DFT results

r2SCAN+U predicts that monoclinic Sc2Ti4O9 [Cc, #9] has a density-of-states mass of conduction electrons of 6.9 mₑ, a NC (300 K) of 4.6e+20 per cm³, an energy of the next same-spin conduction band above the lowest conduction band of 0.00 eV, a hole effective mass of 13 mₑ, a hole density-of-states effective mass of 9.2 mₑ and a valence-band effective DOS at 300 K of 7e+20 per cm³.